r2SCAN run on Nb2MnAl3 (space group P63/mmc, #194) finished: net moment = 0.00 μB/atom
r²SCAN+U run on C-type VP3O9 finished: effective density of valence states at 300 K = 3e+20 per cm³, distance to the next valence band of its spin = 0.00 eV, distance to the valence top of the other spin = 1.97 eV
r2SCAN run on CsLiSeO4 (space group P31c, #159) finished: mean phonon frequency (Cs) = 64 cm-1, mean phonon frequency (Li) = 385 cm-1, mean phonon frequency (Se) = 333 cm-1, mean phonon frequency (O) = 422 cm-1
r2SCAN run on GaAs (space group P63/mmc), on the lattice of AlAs finished: density of states within about 0.2 eV of the Fermi level = 0.383 states/eV per atom, mean Fermi velocity = 7.676 10⁵ m/s, Drude plasma energy (mean over directions) = 6.649 eV, Drude plasma energy (in the basal plane) = 6.348 eV, Drude plasma energy (along c) = 7.213 eV, resistivity times mean free path, ρλ (mean over directions) = 11.25 10⁻¹⁶ Ω m²
r2SCAN run on Ti6Si2BC (space group C2/m, #12) finished: energy of formation = -0.76 eV/atom
a dielectric-dependent hybrid + spin-orbit coupling run on β-AlGaO3/β-Al0.75In0.25GaO3 on β-Ga2O3(−201) (remark: this method failed a lab check: barrier for holes) finished: hole barrier from the first layer into the second = -0.238 eV
DD-RSH-CAM run on 4H-SnS2 (space group P63mc), at 8 GPa finished: onset of strong absorption (10 per μm) = 3.065 eV, reflectance at 589 nm = 26.15 %, refractive index at 589 nm = 3.093, extinction coefficient at 589 nm = 0.001, refractive index at 193 nm = 3.243, extinction coefficient at 193 nm = 2.028; vs experiment: SnS2 (P-3m1) at ambient pressure: refractive index = 2.16 (at 589 nm, least principal value)
r2SCAN run on WNi3Pt12 (space group P4/mmm, #123) finished: states at Fermi level with spin-orbit coupling = 1.07 per eV per atom, cohesive energy with spin-orbit coupling = 5.31 eV/atom
r2SCAN run on MgPt5Ge (space group P4/mmm, #123) finished: electrons per atom (filled shells, Pt 5d) = 9.1, band centre from the Fermi level (filled shells, Pt 5d) = -3.06 eV, electrons per atom (filled shells, Ge 4s) = 1.4, band centre from the Fermi level (filled shells, Ge 4s) = -9.66 eV, electrons per atom (filled shells, Ge 4p) = 2.9, band centre from the Fermi level (filled shells, Ge 4p) = -4.49 eV
r²SCAN+rVV10 run on Eu2PI (space group R-3m, #166) finished: log moment slope with log volume = 0.00, hydrostatic bulk modulus = 35.4 GPa
PBEsol+DMFT run on trilayer nickelate La4Ni3O8, P = 8 GPa finished: largest lasting moment of a d shell in the paramagnet = 0.470 μB, largest instantaneous moment of a d shell = 1.053 μB, mass enhancement of the quasiparticles = 3.274
HSE06 run on Rb3NaU3S8 (space group R-3m, #166) finished: calculated least direct gap = 2.50 eV
HSE06 run on Zr3Nb2Sn3 (space group P63/mcm, #193), In atom occupying a Sn lattice site, sublattice concentration 1/12 finished: density of states within about 0.4 eV of the Fermi level = 0.500 states/eV per atom
HSE06 run on La2MnPd3P4 (space group P-4m2, #115) (remark: not the ground state; doubtful) finished: energy of formation = -1.12 eV/atom
r²SCAN+rVV10 shifted to the HSE06 gap run on Li2CaPbBr6 (space group R3, #146) finished: refractive index at long wavelengths = 1.95, electronic permittivity = 3.82, refractive index at 589 nm = 2.02, birefringence at long wavelengths = 0.031, birefringence at 589 nm = 0.035, Abbe number = 22
MS-PBEl run on In2GaP3 (space group Immm, #71) finished: calculated band gap = 0.00 eV
HSE06 run on HfSiO4 (space group I41/amd), Ti on Hf's site next to a vacancy of Si (remark: the host may rearrange around Ti_Hf–v_Si(+1); a lower state of Ti_Hf–v_Si(+1) may be missing; Ti_Hf–v_Si can rearrange into a lower defect) finished: net spin moment (charge +1) = 1 μB
r²SCAN+U run on orthorhombic LuFeO3 finished: gap slope with pressure = -1.9 meV/GPa, calculated gap slope with log volume = 0.36 eV, calculated least direct gap slope with log volume = 0.36 eV, log moment slope with log volume = 0.12, hydrostatic bulk modulus = 196 GPa
r²SCAN+rVV10 run on ordered Rb1.5K0.5NaBi (space group P3m1, #156) finished: mean phonon frequency (Rb) = 64 cm-1, mean phonon frequency (K) = 89 cm-1, mean phonon frequency (Na) = 125 cm-1, mean phonon frequency (Bi) = 53 cm-1
r2SCAN run on Ti2RhCu (space group P4/mmm, #123) finished: reflectance (450 nm) = 43 %, reflectance (550 nm) = 44 %, reflectance (633 nm) = 53 %, reflectance (650 nm) = 55 %
r2SCAN run on Sc3GeN (space group Pm-3m, #221) finished: volume = 16.4 Å³/atom
r²SCAN+rVV10 run on CrSbSe3 (space group P21/m, #11) finished: energy above hull = 46 meV/atom, cohesive energy = 3.47 eV/atom, density = 5.63 g/cm³, formation energy with spin-orbit coupling = -0.535 eV/atom
r2SCAN run on Mn2NiAl (space group I-4m2, #119) finished: net moment = 0.21 μB/atom
r²SCAN+rVV10 run on Ba2PaScAs4 (space group P2/m) finished: energy above hull = 40 meV/atom, cohesive energy = 4.87 eV/atom, density = 6.18 g/cm³, formation energy with spin-orbit coupling = -1.406 eV/atom